Computed values

α-AlAsO4, neutral O vacancy defect (Vac_O) by r2SCAN → total magnetic moment change ΔM upon vacancy formation 0.00 Bohr magnetons
Ni3O12VW2 in P2/c, No. 13, neutral O vacancy defect (Va_O) by r2SCAN → total magnetic moment change ΔM upon vacancy formation 1.94 Bohr magnetons
InNbO4 in P2/c, No. 13, neutral O vacancy defect (Vac_O) by r2SCANh → total magnetic moment change ΔM upon vacancy formation 0.00 Bohr magnetons
Ag3LiO12Ta4 in R3c, No. 161, neutral O vacancy defect (Vac_O) by r2SCAN → total magnetic moment change ΔM upon vacancy formation 0.00 Bohr magnetons